In2O (space group Pn-3m) by PBE+SOC => unit cell volume 139.0 Å³, number of atoms in the cell 6, volume per atom 23.16 Å³
NiAs-type CoS (space group P6_3/mmc, no. 194) by PBEsol => unit cell volume 47.55 Å³, number of atoms in the cell 4, volume per atom 11.89 Å³
CaPbHfZrO6 (space group Cm, no. 8) by r²SCAN+rVV10 => unit cell volume 267.8 Å³, number of formula units Z 2
indium tin oxide In2SnO5 (space group Cmcm, no. 63) by r²SCAN => unit cell volume (Z = 4) 452.6 Å³, volume per atom 14.14 Å³